First-principles data

Compound & Space group & Case & Method & Remark & Result \\
\hline
tetragonal KAlTe$_{2}$ (101) & I$\bar{4}$2d & - & HSE06, as a correction to r2SCAN+rVV10 & from the mean of two faces 1.4 eV apart; about 0.4 eV more on a face of like energy & surface HSE06-calculated ionization energy (IE) 5.22 eV; HSE06 electron affinity of the most stable surface 2.22 eV \\
(110) Cs2MgSiTe4 surface & I-42m & - & HSE06, as a correction to r2SCAN+rVV10 & - & surface HSE06-calculated ionization energy (IE) 3.48 eV; HSE06 electron affinity of the most stable surface 1.24 eV \\
tetragonal Sr$_{2}$CaTi$_{3}$O$_{9}$ (110) & P4/mmm & atoms: as cut, against: water & HSE06, as a correction to r2SCAN+rVV10 & - & surface HSE06-calculated ionization energy (IE) 8.92 eV; surface electron affinity (EA) from the HSE06 hybrid functional 5.55 eV \\